crystal & space group & case & method & remark & result \\
\hline
CdV/a-Al$_{2}$O$_{3}$ interface & - & - & r2SCAN meta-GGA & a learned potential made the glass & work function of the parted electrode 3.863 eV; unrelaxed work of separation 0.632 J/m² \\
SrZnC$_{2}$O$_{6}$ & No. 148 & - & r2SCAN meta-GGA & - & formation energy -2.02 eV/atom \\
TiTa & No. 123 & - & r2SCAN meta-GGA & - & mean Bader basin volume (Ti) 13.5 Å³; mean Bader basin volume (Ta) 21.9 Å³ \\
K$_{3}$Bi$_{3}$TiS$_{8}$ & No. 166 & - & r2SCAN+rVV10 & - & band centre from the valence band top (filled shells, Ti 3d) -2.41 eV; electrons per atom (filled shells, S 3p) 4.8; band centre from the valence band top (filled shells, S 3p) -2.09 eV \\
AgV3O8 & P21/m & - & r2SCAN meta-GGA & - & volume 12.4 Å³/atom \\
Cs$_{3}$CePm$_{3}$S$_{8}$ & No. 166 & - & r2SCAN+rVV10 & 4f levels left out & energy above hull 21 meV/atom; density 4.24 g/cm³ \\
Fe$_{6}$ZnGe & No. 123 & biaxially strained by -1.6% in the (001) plane & PBEsol+DMFT & - & largest lasting moment of a d shell in the paramagnet 1.804 μB; largest instantaneous moment of a d shell 2.326 μB \\
Fr$_{4}$ZnAs$_{2}$ & No. 166 & constrained to the Fr$_{4}$ZnP$_{2}$ lattice & DFT (PBEsol) & - & lowest optical phonon at the zone centre (negative if imaginary) 22.64 cm⁻¹ \\
BaSn$_{3}$O$_{4}$(11$\bar{2}$0) surface & No. 190 & terminated by a half layer of Sn, with Sn, a half layer of O, O, a half layer of Sn and BaO beneath, from the bulk band edges & r2SCAN meta-GGA & - & surface electron affinity 3.01 eV \\
Na$_{2}$AgCaF$_{6}$ & No. 1 & - & r2SCAN meta-GGA & - & electron mass (at 12° from c) 8.8 m_e; electron mass (at 12° from a) 12 m_e \\
amorphous P–Se–S (15 at.% P, 25 at.% Se and 60 at.% S) & - & - & r2SCAN with HSE06's shift & a learned potential made the glass & refractive index at 1550 nm 2.248 \\
CaPbTi$_{2}$O$_{6}$ & No. 25 & - & r2SCAN meta-GGA & doubtful & hole mass (harmonic mean over directions) 1.378 m_e \\
TiSnO4 & Cm & Al on Ti's site, site 2a at 0 0 0 & r2SCAN with HSE06 band edges & - & transition level above valence band (0/-1) 0.78 eV; transition level below conduction band (0/-1) 2.89 eV \\
AuHf$_{3}$N$_{2}$ & No. 194 & - & r2SCAN meta-GGA & - & electrons per atom (filled shells, Au 5d) 9.5; band centre from the Fermi level (filled shells, Au 5d) -5.08 eV; electrons per atom (filled shells, Hf 5d) 2.6; band centre from the Fermi level (filled shells, Hf 5d) -3.78 eV; electrons per atom (filled shells, N 2p) 4.1; band centre from the Fermi level (filled shells, N 2p) -5.92 eV \\
Ni7Sn3 & C2/m & - & r2SCAN meta-GGA & - & states at the Fermi level per eV per atom of its element (Ni 3d) 0.56; states at the Fermi level per eV per atom of its element (Sn 5s) 0.045; states at the Fermi level per eV per atom of its element (Sn 5p) 0.26 \\
HfCo$_{2}$Cu & No. 123 & - & PET-OMat-S (machine-learned potential) & - & formation energy -0.22 eV/atom \\
LaIr$_{2}$Ge & No. 141 & - & HSE06 hybrid DFT & - & formation energy -0.92 eV/atom \\
Cd3Hg2SeTe4 & I-4m2 & - & PET-OMat-S+D3(BJ) (machine-learned potential) & - & lowest optical phonon at the zone centre (negative if imaginary) 16.22 cm⁻¹ \\
MgCd$_{7}$O$_{8}$ & No. 156 & - & r2SCAN+SOC & The undoped crystal's own electrons and holes change the coefficient by 10 μV/K or more up to 10¹⁹ per cm³ at 600 K and up to 10²⁰ at 900 K, and the second set's often at heavier doping and lower temperature too. Those values, of which some even have their sign reversed, hang on the gap, and on giving electrons and holes the same relaxation time. r2SCAN usually makes a gap too narrow. HSE06 gives these bands a gap of 1.45 eV & undoped conductivity over relaxation time (a, 300 K) 0.00018 ×10¹⁸ per Ω m s; undoped conductivity over relaxation time (a, 600 K) 0.060 ×10¹⁸ per Ω m s; undoped conductivity over relaxation time (a, 900 K) 0.51 ×10¹⁸ per Ω m s; undoped conductivity over relaxation time (c, 300 K) 0.00014 ×10¹⁸ per Ω m s; undoped conductivity over relaxation time (c, 600 K) 0.051 ×10¹⁸ per Ω m s; undoped conductivity over relaxation time (c, 900 K) 0.44 ×10¹⁸ per Ω m s \\
Pd5CuBi2 & Pmma & - & r2SCAN meta-GGA & - & states at the Fermi level per eV per atom of its element (Pd 4d) 0.39; states at the Fermi level per eV per atom of its element (Cu 3d) 0.10; states at the Fermi level per eV per atom of its element (Bi 6s) 0.080; states at the Fermi level per eV per atom of its element (Bi 6p) 0.55 \\
La$_{8}$As$_{4}$PSe$_{3}$ & No. 166 & - & r2SCAN+rVV10 & - & shear modulus 43.5 GPa; Young's modulus 109 GPa; Poisson ratio 0.26; density 6.08 g/cm³; hydrostatic bulk modulus 74.6 GPa; universal anisotropy index 1.2 \\
dicobalt germanide & No. 164 & - & r2SCAN meta-GGA & - & magnetic moment 0.79 μB/atom \\
AsSeS & No. 4 & - & r2SCAN+rVV10 and r2SCAN & signs depend on the cell's orientation & piezoelectric stress coefficient (e14) -0.07 C/m²; piezoelectric stress coefficient (e16) 0.06 C/m²; piezoelectric stress coefficient (e21) -0.08 C/m²; piezoelectric stress coefficient (e22) 0.08 C/m²; piezoelectric stress coefficient (e23) 0.09 C/m²; piezoelectric stress coefficient (e25) -0.05 C/m² \\
ScInCO & R-3m & - & DFT (PBEsol) & without LO-TO splitting & highest zone-center phonon 572 cm-1 \\
NaCeSn$_{2}$Br$_{8}$ & No. 10 & Sn-119 Mossbauer data & r2SCAN meta-GGA & - & isomer shift against CaSnO3 or SnO2 (Sn) 4.21 mm/s; quadrupole splitting (Sn) 0.30 mm/s; field gradient Vzz (Sn) -3.48 ×10²¹ V/m²; field gradient's asymmetry (Sn) 0.58 \\
Fe$_{2}$RhIr$_{9}$ & No. 123 & - & r2SCAN+SOC & - & orbital moments (spins along c, Rh) 0.009 μB \\
ThGaSi & No. 187 & - & r2SCAN meta-GGA & - & bulk modulus 106 GPa \\
Zn$_{8}$Se$_{7}$S & No. 216 & - & r2SCAN meta-GGA & - & largest Pockels coefficient 2.74 pm/V; largest n3r 43.1 pm/V; largest n3r over the permittivity along the field 4.60 pm/V; refractive index 2.506 \\
Sr$_{4}$GaMoO$_{8}$ & No. 65 & - & r2SCAN+U & - & field gradient Vzz (Ga) -4.90 ×10²¹ V/m²; field gradient's asymmetry (Ga) 0.03; quadrupole coupling size (Ga) 20.3 MHz; highest NQR line (Ga) 10.1 MHz; field gradient Vzz (Mo) 13.2 ×10²¹ V/m²; field gradient's asymmetry (Mo) 0.63 \\
LaNi4In & Cmmm & - & r2SCAN meta-GGA & - & interband ε2 (0.5 eV) 89; interband ε2 (0.75 eV) 62; interband ε2 (1 eV) 43; interband ε2 (1.25 eV) 35; interband ε2 (1.5 eV) 25; interband ε2 (2 eV) 20 \\
amorphous aluminum strontium boron silicon oxide (Sr/(Al+Sr+B+Si) = 0.3, B/(Al+Sr+B+Si) = 0.27, Si/(Al+Sr+B+Si) = 0.06) & - & - & r2SCAN with HSE06's shift & a learned potential made the glass & theoretical Tauc gap 5.898 eV; refractive index at 633 nm 1.626 \\
La$_{6}$CS$_{5}$ & No. 12 & - & HSE06 hybrid DFT & - & theoretical band gap 0.00 eV \\